DFT results

Q: What does r2SCAN+rVV10 give for Sb₃AsS₆ (P2₁/m)?
A: The mean vibrational wavenumber of the Sb sublattice is 104 cm^-1, the mean vibrational wavenumber of the As sublattice is 132 cm^-1 and the mean vibrational wavenumber of the S sublattice is 207 cm^-1.

Task: estimate the r2SCAN+rVV10 result for CuIn₃Sb₂Te₂ (P-4m2).
Answer: mean vibrational wavenumber of the Cu sublattice 114 cm^-1, mean vibrational wavenumber of the In sublattice 115 cm^-1, mean vibrational wavenumber of the Sb sublattice 125 cm^-1 and mean vibrational wavenumber of the Te sublattice 111 cm^-1

Q: What does r2SCAN meta-GGA give for Au₃O₄ (P2₁/c)?
A: The mean vibrational wavenumber of the Au sublattice is 136 cm^-1 and the mean vibrational wavenumber of the O sublattice is 428 cm^-1.

Q: What does r2SCAN meta-GGA give for Mg₂ZnBN₃ (P6₃/mmc)?
A: The mean vibrational wavenumber of the Mg sublattice is 321 cm^-1, the mean vibrational wavenumber of the Zn sublattice is 179 cm^-1, the mean vibrational wavenumber of the B sublattice is 780 cm^-1 and the mean vibrational wavenumber of the N sublattice is 550 cm^-1.

Q: What does r2SCAN meta-GGA give for high-pressure cubic PdF₂?
A: The mean vibrational wavenumber of the Pd sublattice is 163 cm^-1 and the mean vibrational wavenumber of the F sublattice is 284 cm^-1.

Q: What does r2SCAN+U give for BaNiF₅ (P2₁2₁2₁)?
A: The mean vibrational wavenumber of the Ba sublattice is 97 cm^-1, the mean vibrational wavenumber of the Ni sublattice is 325 cm^-1 and the mean vibrational wavenumber of the F sublattice is 296 cm^-1.